Computed values

- CsTl4 in I4/mmm: r2SCAN meta-GGA density 8.59 g/cm3, E_coh per atom 1.93 eV/atom, density of states at the Fermi level 0.49 per eV per atom
- Zr2Ni3ZnGa2 in P-4m2: r2SCAN+rVV10 density 8.20 g/cm3, E_coh per atom 4.79 eV/atom, density of states at the Fermi level 0.478 per eV per atom